Calculated properties

rock-salt scandium bismuthide, neutral bismuth vacancy defect, bismuth-rich environment; r²SCAN+rVV10; defect formation energy (no ionic relaxation): 3.24 eV; total magnetic moment change ΔM: 0.0 μB
triclinic Mg₄TiSnO₈ (space group P-1), under biaxial strain of -0.5% in the (001) plane; rigid-ion Morse (force field); mean atomic volume: 12.2 A^3/atom
KCoO2 (space group I-42d); r²SCAN+U; net magnetic moment μ: 0.00 Bohr magnetons per atom
monoclinic Sr₂(O₂)F₂ (space group C2/m); r²SCAN+rVV10; ρ: 4.44 g/cm3; E_hull (compound itself excluded from the hull): 24 meV atom⁻¹; crystal binding energy relative to isolated atoms: 5.09 eV atom⁻¹